HSE12s predicts that FeGa2Se4 (P-42m) (remark: not the ground state) has a magnetic moment per formula unit of 4.00 μB. r²SCAN+rVV10 gives ZnGeAsP (I212121) a magnetic moment per formula unit of 0.00 μB. r²SCAN+rVV10 gives CsSeCN (P4/nmm) a magnetic moment per formula unit of 0.00 μB. DFT-PBE predicts that Rb2Te (I4/mmm) has a magnetic moment per formula unit of 0.00 μB. DFT-r2SCAN predicts that CrNi2Ga2 (C2/m) has a magnetic moment per formula unit of 0.08 μB. DFT-r2SCAN predicts that MnNi14Al (P4/mmm) has a magnetic moment per formula unit of 12.37 μB. r²SCAN+D4 gives SiTe (Pnma) a magnetic moment per formula unit of 0.00 μB. DFT (LDA) predicts that KIrF6 (R-3m) (remark: another spin order may be lower) has a magnetic moment per formula unit of 2.0 μB. DFT-r2SCAN predicts that TiRhCoCu (F-43m) (remark: another spin order may be lower) has a magnetic moment per formula unit of 0.59 μB. DFT-PBEsol predicts that PrAgSb2 (P4/nmm) (remark: other calculations of this phase find no net moment) has a magnetic moment per formula unit of 1.91 μB. DFT-r2SCAN predicts that α-As2Te3 has a magnetic moment per formula unit of 0.00 μB. DFT-r2SCAN predicts that AgHf12Sn3O32 (P1) (remark: the magnetic order is undecided) has a magnetic moment per formula unit of 1.00 μB. DFT-r2SCAN gives Pd4V3Mo4N5 (P-6m2) a magnetic moment per formula unit of 0.00 μB. r²SCAN+U+rVV10 gives CdNi2O4 (I41/amd) a magnetic moment per formula unit of 2.00 μB. DFT-r2SCAN predicts that alpha-Cu2P2O7 (C2/c) has a magnetic moment per formula unit of 0.00 μB. r²SCAN+U predicts that Ca3CdFe12Ti16O48 (R3) (remark: the magnetic order is undecided) has a magnetic moment per formula unit of 48.0 μB.